First-principles data

r2SCAN+rVV10 gives Ce1 K2 Sc1 Se4 (P2/m) a magnetic moment per atom of 0.12 Bohr magnetons per atom.

r²SCAN gives the (11-20) surface of YMgZn (P-62m) (ending in half a plane of Mg over 2 Mg) an electron work function of 3.41 eV.

GGA-PBEsol gives Mg1 O5 Zr2 (Cmcm) (remark: without LO-TO splitting) a highest phonon wavenumber at q = 0 (without LO–TO splitting) of 715 cm-1.

r²SCAN predicts that Sb_i diffusion in rutile GeO2 (P4_2/mnm) (5+ charge state) has an energy barrier for migration along [0 1 0] of 2.48 eV, an E_m in the (0 0 1) plane (upper bound) of 2.69 eV and an activation barrier for 3D migration (upper bound) of 3.30 eV.

GGA-PBEsol gives a (1 0 1) slab of Fe2 Nd1 Si2 (I4/mmm) (3.7 Å slab) an electron work function of 4.89 eV.

r2SCAN with HSE06 band edges predicts that Mo on V's site in Ba3V2O8 (R-3m) has an emission linewidth at 300 K for hole capture by the 0 charge state of 0.79 eV.

r2SCAN+rVV10 gives amorphous In47Hf27Sn19W7 oxide (remark: a learned potential made the glass) a mass density of 7.48 g/cm3.

r²SCAN predicts that ordered Ge0.1875Si0.8125 (P1) has a second-order elastic constant C24 of -6.7 GPa, a second-order elastic constant C25 of 7.0 GPa, a second-order elastic constant C26 of 13.0 GPa, a second-order elastic constant C34 of 9.9 GPa, a second-order elastic constant C35 of 5.3 GPa and a second-order elastic constant C36 of -7.9 GPa.

r²SCAN predicts that S2 Sb1 Ti1 (R-3m) has a DOS(E_F) of 0.49 per eV per atom.

r2SCAN+U predicts that a disordered solid solution of Ca0.375Sr0.625V3O7 (Pnma) has a heat of formation of -2.71 eV/atom.

r²SCAN gives Na2ZnSiO4 (Pc) an effective mass of holes in the b direction of 3.3 mₑ, a hole effective mass at 13° from the normal to the bc plane of 4.3 mₑ and a m_h* (13° from c) of 24 mₑ.

r2SCAN + SOC predicts that electron transport in Cd1 Hg2 Te3 (Cc) (remark: The undoped crystal's own electrons and holes change the coefficient by 10 μV/K or more up to 10¹⁸ per cm³ at 300 K, up to 10¹⁸ at 600 K and up to 10¹⁹ at 900 K, and the second set's often at heavier doping and lower temperature too. Those values hang on the gap, and on giving electrons and holes the same relaxation time. r2SCAN can close a real gap. HSE06 gives these bands a gap of 0.18 eV) has a Seebeck coefficient (1e+18 cm⁻³ doping, 900 K) of -63 μV K⁻¹ and a Seebeck coefficient (1e+19 cm⁻³ doping, 900 K) of -90 μV K⁻¹.

r2SCAN+rVV10 predicts that C11H19N4O4P (P-1) has a principal EFG component V_zz at the P site of 3.19 ×10²¹ V/m² and a η of the EFG at P of 0.93.

r²SCAN predicts that As3 Sc8 Se1 Te4 (R-3m) has a mean Bader atomic volume of scandium of 11.9 Å³, a mean Bader atomic volume of arsenic of 31.2 Å³, a mean Bader atomic volume of tellurium of 37.1 Å³ and a mean Bader atomic volume of selenium of 30.2 Å³.

r²SCAN predicts that C2 Sc1 W1 (Fd-3m) has a modulus of rigidity (G) of 204 GPa and a Young's modulus of 489 GPa.

HSE predicts that Cu2 S3 Se1 Sn1 Zn1 (P1) has a cell volume per atom of 21.0 Å³ per atom.

r2SCAN shifted to the HSE06 gap predicts that Co5 Nb4 Sb5 (I-4) has a calculated absorption threshold measured from the band-gap energy of 0.37 eV, a threshold energy for direct absorption of 10 per micrometer of 2.06 eV, an optical absorption coefficient for vertical transitions at a wavelength of 589 nm of 12 per μm and an ideal solar cell efficiency for a 0.5 μm thick absorber with direct absorption only of 19.7 %.

r2SCAN+rVV10 predicts that At4 Na1 Sb1 (C2/m) has an E above hull of 25 meV per atom, a ρ of 6.62 g/cm3 and a ΔH_f (incl. SOC) of -0.459 eV/atom.

r2SCAN+rVV10 gives Sr8As5S (I-4) a plasma frequency of 1.44 eV, an rms band velocity at the Fermi level of 2.04 ×10⁵ m/s, a ρλ of 52.5 ×10⁻¹⁶ Ω m², a minimum plasma energy ħω_p of 1.43 eV, a maximum Drude plasma frequency of 1.45 eV and a resistivity–mean free path product along the best axis of 52.5 ×10⁻¹⁶ Ω m².

r²SCAN gives Au6 Sn1 Zn8 (R-3) a Sn 5p orbital occupancy per atom of 3.4 and a tin 5p band centre (filled states only, Fermi level at zero) of -3.84 eV.

r²SCAN gives Ba1 Rh1 Sn1 (P2_1/c) a Sn 5p orbital occupancy per atom of 3.1 and a tin 5p band centre (filled states only, Fermi level at zero) of -2.11 eV.

HSE gives F1 Li1 Mn1 O4 S1 (P-1) a calculated direct band gap of 6.05 eV.

r²SCAN gives the (110) surface of TiTaMoCo (F-43m) (8.7 Å film) a surface energy γ of 2.69 J m⁻².

r2SCAN+rVV10 gives Mg2In2SeS4 (P-3m1) (at 600 K) a phononic part of the thermal conductivity of 3.0 W m⁻¹ K⁻¹, an isotope-pure lattice thermal conductivity (LTC) of 3.0 W m⁻¹ K⁻¹, a phonon thermal conductivity for a grain size of 100 nm of 2.3 W m⁻¹ K⁻¹, a phonon thermal diffusivity of 1.7 mm²/s, a C_V of 1.77 MJ/(m³ K) and an anharmonic linewidth/frequency (heat-capacity-weighted, %) of 5.3.